DFT results

Calculations on LaZnPO (space group P4/nmm) with DFT-HSE06 yield a cell volume V (8 atoms) of 145.5 Å³. Calculations on MgCd$_{3}$S$_{2}$TeSe (space group Pm) with DFT-PBEsol yield a cell volume of 218.6 Å³ and a number of atoms in the cell of 8. With DFT-HSE06, we obtain for MgBeSi2P4 (space group I-4) a cell volume V of 298.9 Å³ and a number of formula units Z of 2. With DFT-r2SCAN, we obtain for AuCrTe$_{2}$ (space group R$\bar{3}$m) a conventional cell volume (hexagonal axes) of 340.9 Å³, a number of formula units Z of 3 and a volume per atom of 28.41 Å³. Calculations on h-WO$_{3}$ (space group P6/mmm) with PET-OMAD-S (machine-learned potential) yield a unit cell volume of 180.6 Å³ and a number of atoms in the cell of 12. Calculations on Sc$_{2}$InSe (space group P6$_{3}$/mmc) with DFT-r2SCAN yield a conventional cell volume of 180.2 Å³ and a number of atoms in the cell of 8. With DFT-HSE06, we obtain for Ga$_{4}$Al$_{3}$N$_{7}$ (space group R3m) a volume of the conventional unit cell (hexagonal axes, Z = 3) of 371.2 Å³. With DFT-PBE, we obtain for PrNiGe$_{3}$ (space group Cmmm) a volume of the unit cell (Z = 4) of 385.4 Å³ and a volume per atom of 19.27 Å³. Calculations on HoGaBr6 (space group P-1) with r2SCAN+rVV10 yield a unit cell volume (16 atoms) of 513.4 Å³ and a volume per atom of 32.09 Å³. With DFT-r2SCAN, we obtain for Sc2Zr3Sb3 (space group P63/mcm) a unit cell volume (Z = 2) of 357.4 Å³. With r2SCAN+rVV10, we obtain for Mo$_{2}$RhAl (space group P4/mmm) a unit cell volume (Z = 1) of 58.67 Å³ and a volume per atom of 14.67 Å³. With SevenNet-0 (machine-learned potential), we obtain for Si$_{3}$CGe$_{2}$ (space group I$\bar{4}$m2) (remark: doubtful: it relaxed to a cell whose proportions differ from the given one's by over 8%) a volume of the conventional unit cell (12 atoms) of 201.7 Å³.